First-principles data

FeBr2 [P-3m1] / B3LYP (remark: it relaxed far from the starting structure) / unit-cell volume: 116.2 Å³ / number of atoms in the cell: 3
PdIrGe [P4/nmm, no. 129] / SevenNet-l3i5 (machine-learned potential) / unit-cell volume (6 atoms): 97.20 Å³
TaBaO3 [Pm-3m, no. 221] / HSE06 hybrid DFT / unit-cell volume: 67.96 Å³ / number of atoms in the cell: 5
K2SiN2 [I4/mmm, no. 139] / rMS-RPBEl / unit-cell volume (Z = 2): 238.6 Å³ / volume per atom: 23.86 Å³
NaSb3O4I2 [Amm2, no. 38] / r2SCAN meta-GGA / unit-cell volume: 401.2 Å³ / number of formula units Z: 2
Bi6YSb4As3 [R3, no. 146] / r2SCAN+rVV10 / unit-cell volume (hexagonal axes, 42 atoms): 1272 Å³
Pt2NbMg [P4/mmm, no. 123] / DFT (PBEsol) / unit-cell volume (Z = 1): 62.34 Å³ / volume per atom: 15.59 Å³
BiSb3Te6 [Cm, no. 8] / PBE+D3 / unit-cell volume (Z = 2): 669.1 Å³
GaAuMg [Pnma, no. 62] / r2SCAN meta-GGA / unit-cell volume: 216.4 Å³ / number of atoms in the cell: 12 / volume per atom: 18.03 Å³
GeHfO4 [Cmmm, no. 65] / PET-OMat-S (machine-learned potential) / unit-cell volume: 135.1 Å³ / number of formula units Z: 2
Al2Ca3As4 [C2/c, no. 15] / DFT (PBEsol) / unit-cell volume (36 atoms): 850.1 Å³
Rh2Al3 [I4/mmm] / HSE06 hybrid DFT / unit-cell volume: 136.3 Å³ / number of formula units Z: 2 / volume per atom: 13.63 Å³
GeSc2Se2Te2 [Imm2, no. 44] / MACE-MPA-0 (machine-learned potential) / unit-cell volume: 380.8 Å³ / number of formula units Z: 2
PbFe [Cmmm, no. 65] / SevenNet-l3i5 (machine-learned potential) / unit-cell volume: 241.6 Å³ / number of formula units Z: 6
BaLi2Te2 [I4/mmm, no. 139] / PBEsol+D3(BJ) / unit-cell volume (Z = 2): 261.0 Å³ / volume per atom: 26.10 Å³
ordered In0.5Al0.5P [Pmn2_1, no. 31] / r2SCAN+D4 / unit-cell volume (8 atoms): 181.5 Å³
BiYO3 [P-3m1, no. 164] / r2SCAN meta-GGA / unit-cell volume (Z = 2): 144.9 Å³
ordered SrZr0.5Ti0.5O3 [I4/m, no. 87] / DFT (PBE) / unit-cell volume (20 atoms): 266.5 Å³ / volume per atom: 13.32 Å³
LiMn3O13P3 [P2_1/m, no. 11] / r2SCAN+U / unit-cell volume (40 atoms): 461.6 Å³
CaSn2S3 [I4/mmm] / DFT-LDA / unit-cell volume (Z = 2): 271.9 Å³ / volume per atom: 22.66 Å³
ScAs (scandium arsenide) [Cmcm, no. 63] / PET-MAD-S 1.6 (machine-learned potential) / unit-cell volume (16 atoms): 336.0 Å³
MnAt2 [P-3m1, no. 164] / r2SCAN+rVV10 / unit-cell volume (Z = 1): 108.5 Å³ / volume per atom: 36.17 Å³
In2ZnTi3 [P4/mmm, no. 123] / BEEF-vdW / unit-cell volume (6 atoms): 109.1 Å³
PdNi3Si4 [P2_1/m, no. 11] / r2SCAN meta-GGA / unit-cell volume: 202.4 Å³ / number of formula units Z: 2